Within HSE06, thorium(IV) selenide (Pnma, orthorhombic) is found to have a calculated Eg of 1.23 eV.
LiTiRhPb (F-43m, cubic) was studied in PET-OMat-S (machine-learned potential), where its bulk elastic modulus equals 118 GPa.
Within HSE06+BSE, BaMgB2O5 (C2, monoclinic) ((100)-plane biaxial strain: -0.5%) is found to have an exciton binding energy (lowest direct state) of 0.898 eV, an excitation energy of the lowest-lying bright excitonic state of 5.529 eV and an index of refraction n at a wavelength of 589 nm accounting for electron-hole attraction of 1.748.
tetragonal YOCl (P4/nmm) was studied in r2SCAN, where its valence-band hole effective mass within the ab plane equals 1.3 m_e and its hole effective mass along [001] equals 3.2 m_e.
Within r2SCAN, Sr4Mg3Ga2 (C2/m) is found to have a ⟨q_Bader⟩(Sr) of 1.14 e, a ⟨q_Bader⟩(Mg) of 0.21 e and a ⟨q_Bader⟩(Ga) of -2.60 e.
BaCa2MgAu4 (R-3m, rhombohedral) was studied in r2SCAN, where its electric field gradient Vzz at Ba equals -2.98 ×10²¹ V/m², its EFG asymmetry (Ba) equals 0.00, its Ba NQCC (absolute value) equals 17.0 MHz, its highest-frequency Ba NQR line equals 8.49 MHz, its electric field gradient Vzz at Ca equals 3.13 ×10²¹ V/m² and its EFG asymmetry (Ca) equals 0.00.
Within r2SCAN+rVV10, P42/mnm TiO2(100) on R-3m CuRhO2(01-12) is found to have an interface separation energy of 1.16 J/m2, a minimum interfacial distance of 1.96 Å and an interface dipole potential of 0.962 eV.
Experimentally, Cs2SO4 (Pnma) has a = 6.26 Å (oP28, on the paper's own axes). Within HSE06, orthorhombic cesium sulphate is found to have a cell length a of 8.390 Å, a lattice parameter b of 6.297 Å and a c-axis lattice parameter of 11.078 Å.
Within r2SCAN+rVV10, amorphous Hf55Nb45 oxide (remark: a learned potential made the glass) is found to have a minimum thermal conductivity κ_min at 300 K from the Cahill model of 0.90 W/mK, a high-T Cahill-Watson-Pohl minimum thermal conductivity of 1.0 W/mK, a longitudinal wave velocity of 4.78 km s⁻¹ and a shear-wave velocity VS of 2.56 km s⁻¹.
The Pd_{Cu} defect in Ba2CuO3 (Immm, orthorhombic) (1-in-5 replacement) was studied in r2SCAN, where its cell length a equals 3.810 Å, its lattice parameter b equals 4.115 Å, its c-axis lattice parameter equals 13.11 Å, its average distance from the dopant site to its 4 nearest neighbors equals 2.069 Å and its atomic volume change ΔΩ/Ω0 equals 0.649 %.
LaYAgAu (F-43m, cubic) was studied in r2SCAN, where its shear modulus G equals 19.3 GPa, its tensile modulus equals 53.2 GPa, its Poisson ratio equals 0.38, its crystallographic density Dx equals 8.71 g cm⁻³, its modulus of hydrostatic compression equals 72.6 GPa and its universal elastic anisotropy (AU) equals 0.09.
Within HSE06 with spin–orbit coupling, CB electrons in Ag2CdGeTe2Se2 (Fmm2, orthorhombic) is found to have a (S²σ/τ)_max at T = 300 K of 2.0 ×10¹⁰ W/(m K² s), a (S²σ/τ)_max at T = 600 K of 7.9 ×10¹⁰ W/(m K² s) and a (S²σ/τ)_max at T = 900 K of 17 ×10¹⁰ W/(m K² s).
In3UI7 (P1) was studied in r2SCAN+U, where its indium 5s occupation number per atom equals 1.9, its barycentre of the filled part of the In 5s band referenced to the valence band edge Ev equals -2.81 eV, its indium 5p occupation number per atom equals 1.0, its uranium 6d occupation number per atom equals 2.3, its uranium 5f occupation number per atom equals 2.8 and its barycentre of the filled part of the U 5f band referenced to the valence band edge Ev equals -1.46 eV.
Within r2SCAN+rVV10, Ca2Sc6S9 (P-31m, trigonal) is found to have a polarised reflectance contrast ΔR at 633 nm of 40 points.
Within PET-OMAD-S (machine-learned potential), Ga2PN (P4/mmm, tetragonal) is found to have a lowest ω_opt(Γ) (< 0 if imaginary) of -239.6 cm⁻¹.
Within r2SCAN+rVV10, CH6O8P2Pu (P21/c) is found to have a Nv at 300 K of 7.3e+20 cm⁻³, a valence-band separation Ev1 − Ev2 within the VBM spin channel of 0.00 eV and an absolute energy difference between the majority- and minority-spin VBMs of 0.62 eV.
Within r2SCAN+rVV10, Tl2TbTmS4 (P2/m, monoclinic) is found to have an energy separation between the two highest valence bands of 0.84 eV.
The O_{Se} defect in disodium triselenide (Pnma, orthorhombic) (4c position, (x, y, z) = (0.25, 0.25, 0.84), growth chemical potentials minimizing the defect's E_form) was studied in r2SCAN with HSE06 band edges (remark: further charges may be stable), where its formation energy with the Fermi level at midgap equals 1.11 eV.
a (110)-oriented Mg3ZnSe4 surface (P-43m, cubic) (outermost layer MgZnSe2, subsurface Mg2Se2, from the bulk band edges) was studied in HSE06, where its E_vac − E_CBM equals 3.64 eV.
Within N12, SnPbGe3Si3 (Pm) is found to have a calculated Eg of 0.00 eV.
Ag2InTeSe4 (I-4m2, tetragonal) was studied in r2SCAN, where its ε2 at 3 eV excluding the intraband (Drude) term equals 11 and its ε2 at 5 eV excluding the intraband (Drude) term equals 7.5.
Within r2SCAN, cobaltous sulfide (P6_3/m, hexagonal) is found to have a S NQCC (absolute value) of 6.89 MHz and a highest-frequency S NQR line of 3.55 MHz.
Within HSE06, KSnH (Ama2, orthorhombic) is found to have a calculated lowest direct bandgap of 0.948 eV.
V8Ga (I4/mmm, tetragonal) was studied in r2SCAN, where its average Bader volume of V equals 13.1 Å³ and its average Bader volume of Ga equals 17.5 Å³.